Task: estimate the DFT (r2SCAN) result for NbRhIn in P63/mmc.
Answer: permittivity at 633 nm (ε1) -1.2 and permittivity at 633 nm (ε2) 30

Task: estimate the r2SCAN+SOC result for AgAl5Te8 in P-42m.
Answer: valence spin splitting 0.00 meV, valence spin splitting coefficient α 0.06 eV Å and conduction spin splitting 0.00 meV

Task: estimate the r2SCAN+U result for CuCoO2 delafossite.
Answer: density 6.52 g/cm³ and energy above competing phases -16 meV/atom

Q: What does DFT (r2SCAN) give for Sc4BiAsTe2 in P2/m?
A: The elastic constant (C44) is 55.8 GPa, the elastic constant (C55) is 51.9 GPa, the elastic constant (C66) is 43.6 GPa, the elastic constant (C15) is -13.7 GPa, the elastic constant (C25) is 15.0 GPa and the elastic constant (C35) is -0.3 GPa.